DFT results

Compound & Symmetry & Theory & Remark & Result \\
\hline
Na2LaTa2O7 & I4/mmm & r2SCAN & - & unit cell volume (Z = 2) 323.3 Å³ \\
CsPa3O2N4 & P-3m1 & r2SCAN & - & cell volume V (10 atoms) 159.5 Å³ \\
Ti2MoZr6N3 & C2/m & HSE06 & - & cell volume (Z = 2) 400.6 Å³ \\
Fe2PtNi9 & P4/mmm & LDA & - & volume of the conventional unit cell 127.6 Å³; number of formula units Z 1; volume per atom 10.63 Å³ \\
HfRuPtSi2 & I-4m2 & PBEsol & - & conventional cell volume 151.9 Å³; number of formula units Z 2; volume per atom 15.19 Å³ \\
YMo(BO3)2 & R-3 & r²SCAN+U & - & cell volume V (hexagonal axes) 330.3 Å³; number of atoms in the cell 30 \\
ZrHfCN & P4/mmm & PBEsol & - & volume of the unit cell (Z = 1) 48.18 Å³ \\
2H-tungsten diselenide & - & LDA & - & unit cell volume (Z = 2) 117.1 Å³ \\
Co2Al3 & R-3m & EAM (force field) & doubtful: it relaxed to a cell whose proportions differ from the given one's by over 8% & unit cell volume (hexagonal axes, Z = 3) 213.5 Å³ \\
CsYTe2 & R-3m & LDA & - & unit cell volume (hexagonal axes) 439.4 Å³; number of atoms in the cell 12; volume per atom 36.62 Å³ \\
MgCdS2 & I-42d & r2SCAN & - & unit cell volume 383.2 Å³; number of formula units Z 4; volume per atom 23.95 Å³ \\
tantalum mononitride & Pm-3m & r2SCAN & - & unit cell volume (6 atoms) 75.68 Å³ \\
Ta3Pt3Ge2Si & P-6 & PBE & - & conventional cell volume 144.4 Å³; number of atoms in the cell 9 \\
TiC8 & P6/mmm & r2SCAN & - & cell volume V (Z = 1) 80.55 Å³; volume per atom 8.950 Å³ \\
Li4H8O4Br3Cl & Pm & PBEsol & - & cell volume (20 atoms) 237.2 Å³ \\
B2PN & P-4m2 & PBE & - & conventional cell volume 35.06 Å³; number of atoms in the cell 4 \\
zinc germanium arsenide & Aem2 & PBEsol & - & unit cell volume 720.8 Å³; number of formula units Z 8 \\
cubic BAs & F-43m & AFQMC & - & conventional cell volume 109.2 Å³; number of formula units Z 4; volume per atom 13.64 Å³ \\
Cu2ZnSnTe3S & Cm & r²SCAN+rVV10 & - & conventional cell volume (16 atoms) 413.0 Å³ \\
CaSc3Pd4 & P4/mmm & r2SCAN & - & volume of the conventional unit cell 150.6 Å³; number of atoms in the cell 8 \\
La6AlInC2 & Fm-3m & OFR2 & - & conventional cell volume 1112 Å³; number of formula units Z 4 \\
CdZn3S4 & I-42m & HSE06 & - & unit cell volume 339.5 Å³; number of formula units Z 2; volume per atom 21.22 Å³ \\
Sc4CoZnAl2 & R-3m & SevenNet-0 (machine-learned potential) & - & unit cell volume (hexagonal axes) 437.5 Å³; number of atoms in the cell 24 \\
ZrWTi2Si4 & Pm & PBEsol & - & unit cell volume 120.0 Å³; number of formula units Z 1 \\